DFT results

Crystal	Space group	Case	Functional	Remark	Result	experimental value
amorphous Ge27As22Se51	-	-	r²SCAN+rVV10	a learned potential made the glass	harmonic heat capacity (100 K) 0.220 J/(g K); harmonic heat capacity (150 K) 0.266 J/(g K); harmonic heat capacity (200 K) 0.289 J/(g K); harmonic heat capacity (250 K) 0.301 J/(g K); harmonic heat capacity (300 K) 0.309 J/(g K); harmonic heat capacity (400 K) 0.316 J/(g K)	-
triclinic C8H11NO7	P-1	-	r²SCAN+rVV10	-	electron density of states mass 4.3 m_e; effective density of conduction states at 300 K 2.2e+20 per cm³; distance to the next conduction band 0.34 eV; hole mass 4.9 m_e; hole density of states mass 6.2 m_e; effective density of valence states at 300 K 3.9e+20 per cm³	-
hexagonal Hf2Ta2Al3	P6/mmm	-	r2SCAN meta-GGA	-	states at Fermi level with spin-orbit coupling 0.44 per eV per atom; cohesive energy with spin-orbit coupling 5.82 eV/atom	-
HoN	Fm-3m	-	r²SCAN0	-	energy of formation -2.0 eV/atom	formation enthalpy -356 kJ/mol, or -1.84 eV/atom (rock salt)
monoclinic Y2Co2B2C	C2/m	-	r2SCAN meta-GGA	-	interband ε2 (0.5 eV) 49; interband ε2 (0.75 eV) 34; interband ε2 (1 eV) 24; interband ε2 (1.25 eV) 25; interband ε2 (1.5 eV) 23; interband ε2 (2 eV) 16	-
pyrite-type PtP2	Pa-3	P vacancy	r²SCAN with HSE06 band edges	-	transition level above valence band (+1/0) 0.55 eV; transition level below conduction band (+1/0) 1.13 eV; transition level above valence band (0/-1) 0.89 eV; transition level below conduction band (0/-1) 0.79 eV; transition level above valence band (-1/-2) 1.19 eV; transition level below conduction band (-1/-2) 0.50 eV	-
SrRuIrGe2	I-4m2	-	r2SCAN meta-GGA	-	field gradient Vzz (Ge) 7.90 ×10²¹ V/m²; field gradient's asymmetry (Ge) 0.28; quadrupole coupling size (Ge) 37.4 MHz; highest NQR line (Ge) 6.20 MHz	-
rhombohedral AgBiP2Se6	R-3	-	r²SCAN+rVV10	-	electron mass (in the ab plane) 0.26 m_e; electron mass (along c) 1.3 m_e	-
Sb2Se2S	R-3m	Mg on Sb's site	a hydrogen-like model (on r²SCAN+rVV10's band mass)	a hydrogen-like estimate	defect's acceptor level, above the valence-band top 0.00 eV; defect's deepest level, from the nearer band edge 0.00 eV	-
orthorhombic Mg3ZnSe4	Pmn21	-	r²SCANh	-	electronic permittivity 4.53; lowest optical vibration at Γ 55 cm⁻¹; highest vibration at Γ, with the longitudinal shift 338 cm⁻¹	-
monoclinic KBiO2	C2/c	-	HSE06 hybrid DFT	-	energy of formation -1.3 eV/atom	-
tetragonal Sr2TeH2	I4/mmm	-	HSE06 hybrid DFT	-	calculated band gap 2.4 eV	-
tetragonal SrRhPtGe2	I-4m2	-	r2SCAN meta-GGA	elastically unstable	elastic constant (C11) 145 GPa; elastic constant (C12) 37.4 GPa; elastic constant (C13) 69.5 GPa; elastic constant (C33) 108 GPa; elastic constant (C44) 61.0 GPa; elastic constant (C66) -11.0 GPa	-
monoclinic SrP3	C2/m	holes	r²SCAN + SOC	The undoped crystal's own electrons and holes change the coefficient by 10 μV/K or more up to 10¹⁹ per cm³ at 300 K, up to 10²⁰ at 600 K and up to 10²⁰ at 900 K, and the second set's often at heavier doping and lower temperature too. Those values hang on the gap, and on giving electrons and holes the same relaxation time. r2SCAN can close a real gap. HSE06 gives these bands a gap of 0.31 eV	Seebeck coefficient at 900 K (doping 1e+18 per cm³) 9 μV/K; Seebeck coefficient at 900 K (doping 1e+19 per cm³) 39 μV/K; Seebeck coefficient at 900 K (doping 1e+20 per cm³) 150 μV/K; Seebeck coefficient at 900 K (doping 1e+21 per cm³) 48 μV/K	-
rhombohedral In2Ga2AlP5	R3m	-	r²SCAN+D3(BJ)+SOC	-	energy of formation -0.5 eV/atom	-
rhombohedral MgTe6O13	R-3	-	r2SCAN meta-GGA	-	rms displacement along one axis at 0 K (Mg) 0.053 Å; rms displacement along one axis at 0 K (Te) 0.035 Å; rms displacement along one axis at 0 K (O) 0.061 Å	-